3R-MoSe2 (space group R3m), holes by r2SCAN+SOC (remark: The undoped crystal's own electrons and holes change the coefficient by 10 μV/K or more up to 10¹⁸ per cm³ at 900 K, and the second set's often at heavier doping and lower temperature too. Those values hang on the gap, and on giving electrons and holes the same relaxation time. r2SCAN usually makes a gap too narrow. HSE06 gives these bands a gap of 1.37 eV) => largest ratio of power factor to scattering time at 300 K with a thermopower of at least 100 μV/K in magnitude 4.1 ×10¹⁰ W/(m K² s), largest ratio of power factor to scattering time at 600 K with a thermopower of at least 100 μV/K in magnitude 14 ×10¹⁰ W/(m K² s)
BeMgO4Zn2 (space group I-42m), conduction-band electrons by HSE06+SOC => peak thermoelectric power factor per relaxation time at 300 K 2.4 ×10¹⁰ W/(m K² s), peak thermoelectric power factor per relaxation time at 600 K 6.7 ×10¹⁰ W/(m K² s), peak thermoelectric power factor per relaxation time at 900 K 12 ×10¹⁰ W/(m K² s)
yttrium indium oxide (space group R-3c), valence-band holes by r2SCAN+SOC => peak thermoelectric power factor per relaxation time at 300 K 33 ×10¹⁰ W/(m K² s), peak thermoelectric power factor per relaxation time at 600 K 56 ×10¹⁰ W/(m K² s), peak thermoelectric power factor per relaxation time at 900 K 66 ×10¹⁰ W/(m K² s)
NaTmS2 (space group R-3m), electrons by HSE06 hybrid DFT => peak thermoelectric power factor per relaxation time at 300 K 13 ×10¹⁰ W/(m K² s), peak thermoelectric power factor per relaxation time at 600 K 34 ×10¹⁰ W/(m K² s), peak thermoelectric power factor per relaxation time at 900 K 62 ×10¹⁰ W/(m K² s)
Al3GaN4 (space group Pmn21), conduction-band electrons by r2SCAN+SOC => peak thermoelectric power factor per relaxation time at 300 K 2.2 ×10¹⁰ W/(m K² s), peak thermoelectric power factor per relaxation time at 600 K 6.2 ×10¹⁰ W/(m K² s), peak thermoelectric power factor per relaxation time at 900 K 11 ×10¹⁰ W/(m K² s)
Au2O4Zn (space group I41/a), valence-band holes by r2SCAN+SOC => peak thermoelectric power factor per relaxation time at 300 K 50 ×10¹⁰ W/(m K² s), peak thermoelectric power factor per relaxation time at 600 K 71 ×10¹⁰ W/(m K² s), peak thermoelectric power factor per relaxation time at 900 K 77 ×10¹⁰ W/(m K² s)
Bi2OSr4 (space group I4mm), valence-band holes by HSE06+SOC => largest ratio of power factor to scattering time at 300 K with a thermopower of at least 100 μV/K in magnitude 4.6 ×10¹⁰ W/(m K² s)
AgCaSb (space group Pnma), valence-band holes by r2SCAN+SOC (remark: The undoped crystal's own electrons and holes change the coefficient by 10 μV/K or more up to 10¹⁸ per cm³ at 300 K, up to 10¹⁹ at 600 K and up to 10¹⁹ at 900 K, and the second set's often at heavier doping and lower temperature too. Those values hang on the gap, and on giving electrons and holes the same relaxation time. r2SCAN usually makes a gap too narrow. HSE06 gives these bands a gap of 0.33 eV) => peak thermoelectric power factor per relaxation time at 300 K 2.0 ×10¹⁰ W/(m K² s), peak thermoelectric power factor per relaxation time at 600 K 6.7 ×10¹⁰ W/(m K² s), peak thermoelectric power factor per relaxation time at 900 K 14 ×10¹⁰ W/(m K² s)
Ag2In2S3Se (space group C2), valence-band holes by r2SCAN+SOC (remark: The undoped crystal's own electrons and holes change the coefficient by 10 μV/K or more up to 10¹⁹ per cm³ at 900 K, and the second set's often at heavier doping and lower temperature too. Those values hang on the gap, and on giving electrons and holes the same relaxation time. r2SCAN usually makes a gap too narrow. HSE06 gives these bands a gap of 1.36 eV) => peak thermoelectric power factor per relaxation time at 300 K 10 ×10¹⁰ W/(m K² s), peak thermoelectric power factor per relaxation time at 600 K 30 ×10¹⁰ W/(m K² s), peak thermoelectric power factor per relaxation time at 900 K 46 ×10¹⁰ W/(m K² s)
O11Sn4Sr4 (space group P1), conduction-band electrons by HSE06+SOC => peak thermoelectric power factor per relaxation time at 300 K 13 ×10¹⁰ W/(m K² s), peak thermoelectric power factor per relaxation time at 600 K 31 ×10¹⁰ W/(m K² s), peak thermoelectric power factor per relaxation time at 900 K 41 ×10¹⁰ W/(m K² s)
SbSe (space group Imm2), valence-band holes by HSE06+SOC => peak thermoelectric power factor per relaxation time at 300 K 13 ×10¹⁰ W/(m K² s), peak thermoelectric power factor per relaxation time at 600 K 40 ×10¹⁰ W/(m K² s), peak thermoelectric power factor per relaxation time at 900 K 70 ×10¹⁰ W/(m K² s)
Hg2MgS3 (space group Imm2), valence-band holes by HSE06+SOC => peak thermoelectric power factor per relaxation time at 300 K 12 ×10¹⁰ W/(m K² s), peak thermoelectric power factor per relaxation time at 600 K 35 ×10¹⁰ W/(m K² s), peak thermoelectric power factor per relaxation time at 900 K 62 ×10¹⁰ W/(m K² s)